formula  symmetry  method  result
Ga₂In₂AlN₅  Immm  DFT (r2SCAN)  cell volume 212.3 Å³; number of formula units Z 2
BeMgSe₂  P3m1  SevenNet-l3i5 (machine-learned potential)  cell volume 88.55 Å³; number of atoms in the cell 4
TaLiO₃  P4/mbm  DFT (PBE)  cell volume (10 atoms) 116.2 Å³; volume per atom 11.62 Å³
PbIn₂I₆  R3  vdW-DF-C09  cell volume (hexagonal axes) 1026 Å³; number of formula units Z 3
SnGa₄O₈  C2/m  r²SCANh  cell volume 297.7 Å³; number of formula units Z 2
BaTiSe3  P63/mmc  optPBE-vdW  cell volume 264.9 Å³; number of atoms in the cell 10
OsFeY  P4₁22  DFT (r2SCAN)  cell volume 208.4 Å³; number of atoms in the cell 12
SnAlAg₂  P4/mmm  DFT (r2SCAN)  cell volume 77.00 Å³; number of atoms in the cell 4
Cu₂TiZr  P4mm  DFT (PBEsol)  cell volume 185.1 Å³; number of atoms in the cell 12
In8SbPAs6  Cm  DFT (PBE)  cell volume 961.1 Å³; number of formula units Z 2
MoPt2-type Pt₂V  -  DFT (PBE)  cell volume (Z = 2) 88.25 Å³
Ge₇Si₂₅  P1  DFT (r2SCAN)  cell volume 661.1 Å³; number of formula units Z 1; volume per atom 20.66 Å³